Simulation summary

CaMn₂GeN₄ (Cmcm, No. 63) was studied in r2SCAN, where its enthalpy of formation equals -0.51 eV per atom.